C<sub>16</sub>H<sub>18</sub>Cl<sub>2</sub>N<sub>2</sub>Pd in P-1 by r2SCAN+rVV10 -> mean electron mass 12.00 electron masses